Calculations on ZrMg₆Sc₂ (P6/mmm) with r2SCAN yield a L* value of 85, a CIELAB red-green coordinate a* of -5, a CIE b* of 10 and a C*_ab of 11.
With r2SCAN, we obtain for Pd4CuZn5 (P4/mmm) a L* value of 83, a CIELAB red-green coordinate a* of 3, a CIE b* of 11 and a C*_ab of 12.
Calculations on InCa (I4/mmm) with r2SCAN yield a L* value of 81, a CIELAB red-green coordinate a* of 2, a CIE b* of 2 and a C*_ab of 2.
With r2SCAN, we obtain for In₄ZnIr₂ (R-3m) a L* value of 78, a CIELAB red-green coordinate a* of 3, a CIE b* of 2 and a C*_ab of 4.
With r2SCAN, we obtain for In3Ga2 (C2/c) a L* value of 93, a CIELAB red-green coordinate a* of 0.00, a CIE b* of 0.00 and a C*_ab of 0.00.
With r2SCAN, we obtain for InHfY₂N (P4/mmm) a L* value of 78, a CIELAB red-green coordinate a* of -1, a CIE b* of 1 and a C*_ab of 2.
Calculations on WNbB₃ (Cmcm) with r2SCAN yield a L* value of 85, a CIELAB red-green coordinate a* of -1, a CIE b* of 8 and a C*_ab of 8.
Calculations on Pt₂PdAs (Cmcm) with r2SCAN yield a L* value of 79, a CIELAB red-green coordinate a* of 2, a CIE b* of 3 and a C*_ab of 3.
Calculations on lutetium nickel borocarbide (I4/mmm) with r2SCAN yield a L* value of 76, a CIELAB red-green coordinate a* of 4, a CIE b* of 2 and a C*_ab of 5.
With r2SCAN, we obtain for In2AsSe (R-3m) a L* value of 69, a CIELAB red-green coordinate a* of -4, a CIE b* of -14 and a C*_ab of 14.
With r2SCAN, we obtain for Ta6Mo5Sn (Immm) a L* value of 79, a CIELAB red-green coordinate a* of 1, a CIE b* of 2 and a C*_ab of 3.
Calculations on BaPt4Ge4 (I4/m) with r2SCAN yield a L* value of 76, a CIELAB red-green coordinate a* of -3, a CIE b* of -1 and a C*_ab of 3.
With r2SCAN+rVV10, we obtain for CuSrBaTe₃ (Cmcm) a L* value of 48, a CIELAB red-green coordinate a* of -4, a CIE b* of -12 and a C*_ab of 13.
Calculations on Zn₄Ag₈Sc (I4/mmm) with r2SCAN yield a L* value of 88, a CIELAB red-green coordinate a* of -2, a CIE b* of 7 and a C*_ab of 7.
Calculations on Zn₃Pt₂Ti (C2/m) with r2SCAN yield a L* value of 79, a CIELAB red-green coordinate a* of -1, a CIE b* of 1 and a C*_ab of 1.
With r2SCAN, we obtain for ScYS₂ (R-3m) a L* value of 87, a CIELAB red-green coordinate a* of -2, a CIE b* of 35 and a C*_ab of 35.
With r2SCAN, we obtain for Hf4ON (P21/c) a L* value of 72, a CIELAB red-green coordinate a* of 0.00, a CIE b* of 2 and a C*_ab of 2.
With r2SCAN, we obtain for Sn₃AlHf₂ (Amm2) a L* value of 78, a CIELAB red-green coordinate a* of 1, a CIE b* of -1 and a C*_ab of 1.
Calculations on TiRh₂Sb (I4/mmm) with r2SCAN yield a L* value of 77, a CIELAB red-green coordinate a* of 1, a CIE b* of 0.00 and a C*_ab of 1.
With r2SCAN, we obtain for CuMnSc₂C (P4/mmm) a L* value of 70, a CIELAB red-green coordinate a* of 0.00, a CIE b* of -1 and a C*_ab of 1.
Calculations on Sn₄Pt₂Sr₃ (C2/m) with r2SCAN yield a L* value of 80, a CIELAB red-green coordinate a* of -1, a CIE b* of 6 and a C*_ab of 6.
Calculations on Ca2CuAg (Amm2) with r2SCAN yield a L* value of 87, a CIELAB red-green coordinate a* of -3, a CIE b* of 7 and a C*_ab of 8.
Calculations on Ga₁₂PdHo₄ (Im-3m) with r2SCAN yield a L* value of 83, a CIELAB red-green coordinate a* of 1, a CIE b* of -2 and a C*_ab of 2.
Calculations on Ga₄CoMg (Pmma) with r2SCAN yield a L* value of 82, a CIELAB red-green coordinate a* of -1, a CIE b* of 1 and a C*_ab of 1.
With r2SCAN, we obtain for Ag₃Pd₄Sb (I4/mmm) a L* value of 80, a CIELAB red-green coordinate a* of 2, a CIE b* of 2 and a C*_ab of 3.
Calculations on SnCa₂As₂ (P4/mbm) with r2SCAN+rVV10 yield a L* value of 69, a CIELAB red-green coordinate a* of 2, a CIE b* of -7 and a C*_ab of 7.
With r2SCAN, we obtain for IrRuGe₂ (Pmc2₁) a L* value of 73, a CIELAB red-green coordinate a* of 0.00, a CIE b* of -2 and a C*_ab of 2.
With r2SCAN, we obtain for In₂RhRu (Fm-3m) a L* value of 76, a CIELAB red-green coordinate a* of 5, a CIE b* of 7 and a C*_ab of 9.
With r2SCAN, we obtain for GaPdRuSc (F-43m) a L* value of 72, a CIELAB red-green coordinate a* of 3, a CIE b* of -2 and a C*_ab of 4.
With r2SCAN, we obtain for Zn₄Zr₃Se (I4/mcm) a L* value of 79, a CIELAB red-green coordinate a* of 0.00, a CIE b* of 4 and a C*_ab of 4.
With r2SCAN, we obtain for GaHfMg (P6₃/mmc) a L* value of 77, a CIELAB red-green coordinate a* of 0.00, a CIE b* of -5 and a C*_ab of 5.
Calculations on Ni3P2 (C2/m) with r2SCAN yield a L* value of 74, a CIELAB red-green coordinate a* of 1, a CIE b* of 5 and a C*_ab of 5.